DFT results

Y3PdGa2 [P4/mmm] / mBEEF / volume of the conventional unit cell: 134.5 Å³ / number of formula units Z: 1
ScTi2N3 [Immm] / r2SCAN meta-GGA / volume of the conventional unit cell: 120.8 Å³ / number of atoms in the cell: 12
In2Al2N3As [Cmm2] / HSE06 hybrid DFT / volume of the conventional unit cell: 245.5 Å³ / number of formula units Z: 2 / volume per atom: 15.34 Å³
AuBiTe2 [P3m1] / DFT (PBE) / volume of the conventional unit cell: 149.9 Å³ / number of atoms in the cell: 4